Ag1 Cd1 Cu1 S4 Si1 [I-4, No. 82], Li-for-Cd substitution, at the chemical potential limit most favorable to the defect
functional: r²SCAN with HSE06 band edges
E_f(q = 0, EF = E_VBM): 0.94 eV
E_f(q = -1, EF = E_VBM): 1.09 eV